DFT results

[PBE0] SrO6Br2 in C2/c: wavenumber of the lowest-lying optical phonon at the Brillouin zone centre (negative if imaginary) = 62.03 cm⁻¹
[HSE06] GaNiTi in I4mm: wavenumber of the lowest-lying optical phonon at the Brillouin zone centre (negative if imaginary) = 176.9 cm⁻¹
[HSE06] GaIrSrBa in R3m: wavenumber of the lowest-lying optical phonon at the Brillouin zone centre (negative if imaginary) = 53.52 cm⁻¹
[Stillinger-Weber (force field)] Zn2Cd2SeS3 in C2: wavenumber of the lowest-lying optical phonon at the Brillouin zone centre (negative if imaginary) = 126.2 cm⁻¹
[r²SCAN] AgPdO2 in Pmmm, ε_biax = -1% in the (001) plane: wavenumber of the lowest-lying optical phonon at the Brillouin zone centre (negative if imaginary) = 111.2 cm⁻¹
[PET-MAD-S 1.6 (machine-learned potential)] Si3Ge2Sn in I-4m2, ε = -3.6% along [001], all other strain components zero: wavenumber of the lowest-lying optical phonon at the Brillouin zone centre (negative if imaginary) = 65.67 cm⁻¹
[HSE06] RaNa4P2 in R-3m, -3% [1-100] uniaxial strain: wavenumber of the lowest-lying optical phonon at the Brillouin zone centre (negative if imaginary) = 53.50 cm⁻¹
[r²SCAN] Mg4HgZnTe6 in P3m1, on the lattice of Cd4HgZnTe6: wavenumber of the lowest-lying optical phonon at the Brillouin zone centre (negative if imaginary) = 19.03 cm⁻¹
[PBEsol] PtSi4C4Sn in P3m1, ε_biax = +0.5% in the (11-20) plane: wavenumber of the lowest-lying optical phonon at the Brillouin zone centre (negative if imaginary) = 50.41 cm⁻¹
[SevenNet-0 (machine-learned potential)] AlHf2C in R3m: wavenumber of the lowest-lying optical phonon at the Brillouin zone centre (negative if imaginary) = 120.3 cm⁻¹
[r²SCAN] Bi4Ga4CdSe in R3m, using the CdGa4Sb4Se cell parameters: wavenumber of the lowest-lying optical phonon at the Brillouin zone centre (negative if imaginary) = 19.56 cm⁻¹
[PBEsol] AgCaAsO4 in Cmcm: wavenumber of the lowest-lying optical phonon at the Brillouin zone centre (negative if imaginary) = 37.63 cm⁻¹
[HSE06] Ta2HfN in P4/nmm: wavenumber of the lowest-lying optical phonon at the Brillouin zone centre (negative if imaginary) = 75.70 cm⁻¹
[rVV10] ZrSeTe in C2/m, +0.8% [100] uniaxial strain: wavenumber of the lowest-lying optical phonon at the Brillouin zone centre (negative if imaginary) = 62.03 cm⁻¹
[HSE06] TaPt2Ag in I4/mmm: wavenumber of the lowest-lying optical phonon at the Brillouin zone centre (negative if imaginary) = 114.5 cm⁻¹
[PBEsol] Y3InN in Pm-3m, +1.5% biaxial strain in the (001) plane: wavenumber of the lowest-lying optical phonon at the Brillouin zone centre (negative if imaginary) = 107.6 cm⁻¹, phonon resistivity ρph perpendicular to c at T = 300 K = 24.25 μΩ-cm, c-axis electron-phonon resistivity at 300 K = 24.57 μΩ-cm, electron-phonon mass enhancement parameter λ = 0.203, conduction-electron mean free path at 300 K = 10.13 nm
[N12] Ni4PtZr in F-43m: wavenumber of the lowest-lying optical phonon at the Brillouin zone centre (negative if imaginary) = 116.0 cm⁻¹
[PET-OMat-S (machine-learned potential)] CaO2 (calcium peroxide) in Cmcm: wavenumber of the lowest-lying optical phonon at the Brillouin zone centre (negative if imaginary) = 39.26 cm⁻¹
[HSE06] Ti2Ta2GeSi in P4mm: wavenumber of the lowest-lying optical phonon at the Brillouin zone centre (negative if imaginary) = 67.56 cm⁻¹
[HSE06] NaKSe6At2 in R3: wavenumber of the lowest-lying optical phonon at the Brillouin zone centre (negative if imaginary) = -29.39 cm⁻¹
[PBEsol] MgCs2H4 in I4/mmm: wavenumber of the lowest-lying optical phonon at the Brillouin zone centre (negative if imaginary) = 62.76 cm⁻¹
[MACE-MPA-0 (machine-learned potential)] LaSc3S4 in Pm-3m, +1.5% biaxial strain in the (001) plane: wavenumber of the lowest-lying optical phonon at the Brillouin zone centre (negative if imaginary) = 35.59 cm⁻¹
[PBEsol] CdZnCl4 in P2221: wavenumber of the lowest-lying optical phonon at the Brillouin zone centre (negative if imaginary) = 25.64 cm⁻¹, average high-frequency dielectric constant = 2.983, mean long-wavelength refractive index = 1.727
[r²SCAN+rVV10] GeSb2Te4 in R3m, +1.5% shear strain between [1-100] and [0001]: wavenumber of the lowest-lying optical phonon at the Brillouin zone centre (negative if imaginary) = 35.08 cm⁻¹
[PBEsol] Li2AlH5 in P4/mmm: wavenumber of the lowest-lying optical phonon at the Brillouin zone centre (negative if imaginary) = -654.3 cm⁻¹, average high-frequency dielectric constant = 3.715, mean long-wavelength refractive index = 1.927
[PET-OMAD-S (machine-learned potential)] La4N2S3 in C2/c: wavenumber of the lowest-lying optical phonon at the Brillouin zone centre (negative if imaginary) = 55.01 cm⁻¹
[r²SCAN] Ag2Ca in Imma: wavenumber of the lowest-lying optical phonon at the Brillouin zone centre (negative if imaginary) = 58.49 cm⁻¹
[MACE-MPA-0 (machine-learned potential)] BaIn2 in Imma: wavenumber of the lowest-lying optical phonon at the Brillouin zone centre (negative if imaginary) = 50.31 cm⁻¹
[PET-MAD-S 1.6 (machine-learned potential)] YGeTe in P4/nmm: wavenumber of the lowest-lying optical phonon at the Brillouin zone centre (negative if imaginary) = 60.75 cm⁻¹
[PBEsol] AlCu2Ti in Fm-3m, +2% equibiaxial strain in (110), other strain components zero: wavenumber of the lowest-lying optical phonon at the Brillouin zone centre (negative if imaginary) = 123.4 cm⁻¹
[PET-OMat-S (machine-learned potential)] Ti2N (dititanium nitride) in P-31m: wavenumber of the lowest-lying optical phonon at the Brillouin zone centre (negative if imaginary) = 167.1 cm⁻¹
[PET-OMAD-S+D3(BJ) (machine-learned potential)] GaInBP3 in Cm: wavenumber of the lowest-lying optical phonon at the Brillouin zone centre (negative if imaginary) = 78.61 cm⁻¹